Computed values

r2SCAN gives chalcopyrite CdGeP$_2$ a volume of the conventional unit cell (Z = 4) of 359.4 Å³ and a volume per atom of 22.46 Å³.
HSE06 gives La$_3$LuAu$_4$O$_4$ (I4mm, No. 107) a unit cell volume (24 atoms) of 477.1 Å³.
r2SCAN gives Er$_3$NiGaS$_7$ (P6$_3$, No. 173) a cell volume V of 476.9 Å³ and a number of atoms in the cell of 24.
MACE-MPA-0 (a learned potential that was trained on PBE), at its own relaxed structure and not DFT's predicts that wurtzite InN has a unit-cell volume of 64.68 Å³, a number of atoms in the cell of 4 and a volume per atom of 16.17 Å³.
PBEsol gives Co$_2$NiSn (P4/mmm, No. 123) a volume of the unit cell (Z = 1) of 49.63 Å³.
optPBE-vdW gives ZrTiW2N2 (Amm2) a unit-cell volume of 161.4 Å³ and a number of formula units Z of 2.
r2SCAN predicts that SrPd$_3$AgIn (P$\bar{6}$m2, No. 187) has a unit cell volume of 122.7 Å³, a number of formula units Z of 1 and a volume per atom of 20.45 Å³.
MACE-MPA-0 (machine-learned potential) gives YSc$_2$Al$_2$P$_5$ (R3m, No. 160) a unit-cell volume (hexagonal axes, 30 atoms) of 552.4 Å³.
r2SCAN+U predicts that Na$_2$Ca$_2$NpO$_6$ (C2/m, No. 12) has a cell volume of 328.0 Å³ and a number of atoms in the cell of 22.
PBEsol predicts that GaVO$_4$ (Cmmm, No. 65) has a unit cell volume (12 atoms) of 118.5 Å³.
PBEsol predicts that RbAgAsCl6 (C2) has a cell volume V (18 atoms) of 548.2 Å³.
r2SCAN predicts that SrGa$_2$As$_2$O$_7$ (R32, No. 155) has a cell volume (hexagonal axes) of 582.8 Å³ and a number of atoms in the cell of 36.
r2SCAN predicts that Hf$_3$Rh$_2$Pb$_2$ (I4/mmm, No. 139) has a conventional cell volume (Z = 2) of 300.3 Å³.
r2SCAN+rVV10 predicts that CaMgBiI (P$\bar{3}$m1, No. 164) has a volume of the unit cell of 272.6 Å³ and a number of atoms in the cell of 8.
GAM gives Ti$_6$Nb$_2$PdPt$_3$ (I4mm, No. 107) a cell volume of 395.2 Å³ and a number of atoms in the cell of 24.
PBEsol gives YSc$_2$N$_3$ (Immm, No. 71) a volume of the conventional unit cell of 147.0 Å³ and a number of atoms in the cell of 12.